Computed values

Task: estimate the r2SCANh result for tetragonal AgZn2AlO4 (I-42m).
Answer: magnetic moment 0.00 μB per formula unit

Task: estimate the r²SCAN result for hexagonal Hf2GeAs (P63/mmc).
Answer: magnetic moment 0.00 μB per formula unit

Task: estimate the r2SCAN+rVV10 result for half-Heusler ZrPdSn.
Answer: magnetic moment 0.00 μB per formula unit

Task: estimate the GGA-PBEsol result for trigonal Ta2Nb2V7Ge (P-3m1).
Answer: magnetic moment 0.00 μB per formula unit

Task: estimate the optB86b-vdW result for tetragonal HfFeGe (I4/mmm).
Answer: magnetic moment 1.96 μB per formula unit

Task: estimate the RPBE result for LuNi5 (P6/mmm).
Answer: magnetic moment 1.66 μB per formula unit

Q: What does r²SCAN give for Fe4Co3PtB4 (Amm2) (remark: another spin order may be lower)?
A: The magnetic moment is 13.79 μB per formula unit.

Task: estimate the PBEsol+SOC result for tetragonal Cs2CrClBr5 (I4mm) (remark: another spin order may be lower).
Answer: magnetic moment 2.20 μB per formula unit